Computed values

Formula	Symmetry	Functional	Permittivity at 633 nm (ε1)	Permittivity at 633 nm (ε2)
Rh9IrZn2	P4/mmm, #123	r2SCAN	-28	31
Sr2Sc2Ge2O	I4/mmm, #139	r2SCAN	5.3	11